Computed values

Compound	Space group	Method	Result
SrMgZn	P21/c	r2SCAN	mean Bader basin volume (Sr) 22.9 Å³; mean Bader basin volume (Mg) 19.8 Å³; mean Bader basin volume (Zn) 41.2 Å³
K3Sn2Br7	I4/mmm	r2SCAN+rVV10	mean Bader basin volume (K) 26.3 Å³; mean Bader basin volume (Sn) 21.6 Å³; mean Bader basin volume (Br) 45.0 Å³
CrFe2	P-3m1	r2SCAN	mean Bader basin volume (Cr) 10.9 Å³; mean Bader basin volume (Fe) 11.7 Å³
YSn3S6	P21/m	r2SCAN	mean Bader basin volume (Y) 14.5 Å³; mean Bader basin volume (Sn) 19.3 Å³; mean Bader basin volume (S) 28.0 Å³
SrMgPdZn	R3m	r2SCAN	mean Bader basin volume (Sr) 22.7 Å³; mean Bader basin volume (Mg) 8.8 Å³; mean Bader basin volume (Pd) 37.5 Å³; mean Bader basin volume (Zn) 28.9 Å³
Rb2Pb2Si2O7	P-3m1	r2SCAN	mean Bader basin volume (Rb) 24.3 Å³; mean Bader basin volume (Pb) 25.9 Å³; mean Bader basin volume (Si) 2.9 Å³; mean Bader basin volume (O) 16.8 Å³
BaLuSi4N7	P63mc	r2SCAN	mean Bader basin volume (Ba) 21.5 Å³; mean Bader basin volume (Lu) 11.7 Å³; mean Bader basin volume (Si) 3.4 Å³; mean Bader basin volume (N) 15.2 Å³
InCrI6	C2	r2SCAN+U+rVV10	mean Bader basin volume (In) 17.4 Å³; mean Bader basin volume (Cr) 11.7 Å³; mean Bader basin volume (I) 44.4 Å³
C14H20N2O2	P21/c	r2SCAN+rVV10	mean Bader basin volume (C) 8.6 Å³; mean Bader basin volume (H) 6.5 Å³; mean Bader basin volume (O) 13.0 Å³; mean Bader basin volume (N) 11.8 Å³
NbCrAl	Amm2	r2SCAN	mean Bader basin volume (Nb) 17.1 Å³; mean Bader basin volume (Cr) 15.4 Å³; mean Bader basin volume (Al) 13.0 Å³
Pb3Br5Cl	C2/m	r2SCAN+rVV10	mean Bader basin volume (Pb) 25.4 Å³; mean Bader basin volume (Br) 41.4 Å³; mean Bader basin volume (Cl) 35.2 Å³
RbPbIF2	Cmcm	r2SCAN	mean Bader basin volume (Rb) 25.9 Å³; mean Bader basin volume (Pb) 24.9 Å³; mean Bader basin volume (I) 51.3 Å³; mean Bader basin volume (F) 15.7 Å³
TaNb2Se4	C2/m	r2SCAN	mean Bader basin volume (Ta) 14.8 Å³; mean Bader basin volume (Nb) 14.7 Å³; mean Bader basin volume (Se) 24.2 Å³
strontium magnesium niobate	P-3m1	r2SCAN	mean Bader basin volume (Sr) 16.4 Å³; mean Bader basin volume (Mg) 4.3 Å³; mean Bader basin volume (Nb) 8.6 Å³; mean Bader basin volume (O) 13.6 Å³
Sc2HfCo2	Cmmm	r2SCAN	mean Bader basin volume (Sc) 17.0 Å³; mean Bader basin volume (Hf) 13.8 Å³; mean Bader basin volume (Co) 22.0 Å³
PdAuBi4	I4/mcm	r2SCAN+rVV10	mean Bader basin volume (Pd) 19.5 Å³; mean Bader basin volume (Au) 23.7 Å³; mean Bader basin volume (Bi) 27.4 Å³